Computed values

crystal  space group  functional  result
Sc2Cu3Al  P6_3/mmc, #194  r2SCAN  unscreened intraband plasma energy 4.02 eV; lowest unscreened intraband plasma energy over electric-field directions 3.80 eV; lowest-energy plasmon 13.87 eV; plasmonic quality factor −ε1/ε2 at 633 nm 0.31; solar absorptance of an opaque sample 37 %; luminous transmittance of a 10 nm thick film 28 %
Pt5Cu  C2/m  r2SCAN  unscreened intraband plasma energy 6.22 eV; lowest unscreened intraband plasma energy over electric-field directions 4.69 eV; plasmonic quality factor −ε1/ε2 at 633 nm 1.1; solar absorptance of an opaque sample 21 %; luminous transmittance of a 10 nm thick film 19 %; width of the hyperbolic region 0.00 eV
Sr2CoCuN  P4/mmm, #123  r2SCAN  unscreened intraband plasma energy 3.29 eV; lowest unscreened intraband plasma energy over electric-field directions 3.14 eV; solar absorptance of an opaque sample 53 %; luminous transmittance of a 10 nm thick film 36 %; width of the hyperbolic region 0.00 eV; average interband dielectric loss factor ε″ over the 800–2500 nm band 16
Sc2MgCu3  P-3m1  r2SCAN  unscreened intraband plasma energy 4.01 eV; lowest-energy plasmon 12.91 eV; plasmonic quality factor −ε1/ε2 at 633 nm 0.76; solar absorptance of an opaque sample 35 %; luminous transmittance of a 10 nm thick film 51 %; width of the hyperbolic region 0.00 eV
La4W3N10  I4/mmm  r2SCAN  unscreened intraband plasma energy 1.57 eV; lowest unscreened intraband plasma energy over electric-field directions 0.46 eV; lowest-energy plasmon 13.08 eV; solar absorptance of an opaque sample 62 %; luminous transmittance of a 10 nm thick film 40 %; width of the hyperbolic region 0.00 eV
Sc3Ni2Au  P4/mmm, #123  r2SCAN  unscreened intraband plasma energy 6.09 eV; lowest unscreened intraband plasma energy over electric-field directions 5.54 eV; lowest-energy plasmon 12.60 eV; plasmonic quality factor −ε1/ε2 at 633 nm 0.17; solar absorptance of an opaque sample 40 %; luminous transmittance of a 10 nm thick film 50 %
Ba2InGa2As4  C2/m, #12  r²SCAN+rVV10  unscreened intraband plasma energy 2.62 eV; lowest unscreened intraband plasma energy over electric-field directions 1.46 eV; lowest-energy plasmon 12.50 eV; solar absorptance of an opaque sample 61 %; luminous transmittance of a 10 nm thick film 37 %; width of the hyperbolic region 0.19 eV
Ta2RuB2  P4/mnc  r2SCAN  unscreened intraband plasma energy 3.20 eV; lowest unscreened intraband plasma energy over electric-field directions 3.08 eV; solar absorptance of an opaque sample 44 %; luminous transmittance of a 10 nm thick film 22 %; width of the hyperbolic region 0.00 eV; average interband dielectric loss factor ε″ over the 800–2500 nm band 39
TiPd5Ge  P4/mmm, #123  r2SCAN  unscreened intraband plasma energy 2.66 eV; lowest unscreened intraband plasma energy over electric-field directions 2.54 eV; solar absorptance of an opaque sample 39 %; luminous transmittance of a 10 nm thick film 11 %; width of the hyperbolic region 0.00 eV; average interband dielectric loss factor ε″ over the 800–2500 nm band 31
Ag4SeF3  I4/mmm, #139  r2SCAN  unscreened intraband plasma energy 2.63 eV; lowest unscreened intraband plasma energy over electric-field directions 1.83 eV; lowest-energy plasmon 1.21 eV; width of the transparent region above the plasmon frequency 0.02 eV; solar absorptance of an opaque sample 72 %; luminous transmittance of a 10 nm thick film 88 %
SrAg2Zn4  I4/mmm, #139  r2SCAN  unscreened intraband plasma energy 5.27 eV; lowest-energy plasmon 10.75 eV; plasmonic quality factor −ε1/ε2 at 633 nm 0.36; solar absorptance of an opaque sample 34 %; luminous transmittance of a 10 nm thick film 26 %; width of the hyperbolic region 0.00 eV
NiPd2Sb4  C2/m, #12  r2SCAN  unscreened intraband plasma energy 5.61 eV; lowest unscreened intraband plasma energy over electric-field directions 4.56 eV; lowest-energy plasmon 16.30 eV; plasmonic quality factor −ε1/ε2 at 633 nm 0.36; solar absorptance of an opaque sample 31 %; luminous transmittance of a 10 nm thick film 19 %